First-principles data

According to r2SCAN, Ca3AlP3 [Cmce] has a vibrational entropy (50 K) of 13.3 J/(mol K), a vibrational entropy (100 K) of 54.6 J/(mol K), a vibrational entropy (200 K) of 135.8 J/(mol K), a vibrational entropy (298 K) of 196.0 J/(mol K), a vibrational entropy (600 K) of 311.5 J/(mol K) and a vibrational entropy (1000 K) of 399.0 J/(mol K).

At the r2SCAN level, MnPt4Cu4 [I4/mmm] shows an energy above hull of 62 meV/atom, a cohesive energy of 4.87 eV/atom, a states at Fermi level of 0.51 per eV per atom, an unenhanced Sommerfeld coefficient of 10.80 mJ/(mol K²), a density of 14.84 g/cm³ and a formation energy with spin-orbit coupling of -0.237 eV/atom.

According to PBEsol+DMFT, Fe2In3 [P-3m1] has an electronic heat capacity coefficient γ of 127.35 mJ/(mol K²).

According to r2SCAN, PdAg2Zn5 [I4/mmm] has an energy above hull of 28 meV/atom, a cohesive energy of 2.33 eV/atom, a states at Fermi level of 0.26 per eV per atom, an unenhanced Sommerfeld coefficient of 4.96 mJ/(mol K²) and a density of 9.15 g/cm³.

At the r2SCAN level, La2Rh3IrSi4 [P-4m2] shows an energy above hull of 47 meV/atom, a cohesive energy of 6.08 eV/atom, a states at Fermi level of 0.64 per eV per atom, an unenhanced Sommerfeld coefficient of 15.0 mJ/(mol K²), a density of 8.43 g/cm³ and a formation energy with spin-orbit coupling of -1.081 eV/atom.

According to r2SCAN, SrAu4Ga4 [P42/nmc] has an energy above hull of 30 meV/atom, a cohesive energy of 3.41 eV/atom, a states at Fermi level of 0.36 per eV per atom, an unenhanced Sommerfeld coefficient of 7.65 mJ/(mol K²), a density of 10.54 g/cm³ and a formation energy with spin-orbit coupling of -0.445 eV/atom.

According to r2SCAN, Ba3MgIr2O9 [P63/mmc] has an isochoric heat capacity (50 K) of 66 J/(mol K), an isochoric heat capacity (100 K) of 148 J/(mol K), an isochoric heat capacity (200 K) of 253 J/(mol K), an isochoric heat capacity (298 K) of 304 J/(mol K), an isochoric heat capacity (600 K) of 354 J/(mol K) and an isochoric heat capacity (1000 K) of 366 J/(mol K).

According to PBEsol+DMFT, YTi2InC [P4/mmm] has an electronic heat capacity coefficient γ of 13.385 mJ/(mol K²).